Computed values

Formula  Symmetry  Case  Functional  Remark  Result
Nb₂Ta  -  (001)-oriented slab, about 10 Å thick, with hafnium in place of the outermost niobium  SCAN+rVV10  doubtful  density of states N(E) averaged over approximately EF ± 0.2 eV 1.167 states/eV per atom
Sc5Ag4Zn  P4/mmm  (101) surface, 9.9 Å film  DFT (r2SCAN)  -  density of states N(E) averaged over approximately EF ± 0.2 eV 0.919 states/eV per atom
Y4Ga5Ge  C2/m  on the lattice of Y4Si5Ge  DFT (PBEsol)  -  density of states N(E) averaged over approximately EF ± 0.2 eV 0.804 states/eV per atom
HgTa₅  P4/mmm, no. 123  lattice fixed to that of Zr₅Hg  DFT (r2SCAN)  -  density of states N(E) averaged over approximately EF ± 0.2 eV 1.010 states/eV per atom
CrRh₂  I4/mmm, no. 139  -  r2SCAN+rVV10  -  density of states N(E) averaged over approximately EF ± 0.2 eV 0.953 states/eV per atom; mean Fermi speed 4.552 10⁵ m/s
Ca₂RuZn₆  P3̄m1, no. 164  -  HISS  -  density of states N(E) averaged over approximately EF ± 0.2 eV 0.330 states/eV per atom
CrMn₃V₂  R3̄m, no. 166  -  DFT (r2SCAN)  -  density of states N(E) averaged over approximately EF ± 0.2 eV 1.583 states/eV per atom; Voigt–Reuss–Hill shear modulus 72.85 GPa; modulus of elasticity (Hill average) 200.0 GPa; elastic stiffness c11 386.9 GPa; elastic stiffness c12 204.2 GPa; elastic stiffness c13 192.3 GPa
dinickel phosphide (Ni₂P)  I4/mcm, no. 140  -  DFT (LDA)  -  density of states N(E) averaged over approximately EF ± 0.2 eV 0.582 states/eV per atom
calcium disilicide (CaSi₂)  I4₁/amd, no. 141  -  DFT (PBEsol)  -  density of states N(E) averaged over approximately EF ± 0.2 eV 0.264 states/eV per atom
CaCoPdGe2  I-4m2  (100) surface, 6.1 Å film  DFT (PBEsol)  -  density of states N(E) averaged over approximately EF ± 0.2 eV 0.645 states/eV per atom; spin polarization P close to the Fermi level -7.83 %
B2 RuTi  -  -  DFT (LDA)  -  density of states N(E) averaged over approximately EF ± 0.2 eV 0.262 states/eV per atom; mean Fermi speed 7.485 10⁵ m/s
Mo₂Si₄TiW  Pmm2, no. 25  -  DFT (r2SCAN)  -  density of states N(E) averaged over approximately EF ± 0.2 eV 0.449 states/eV per atom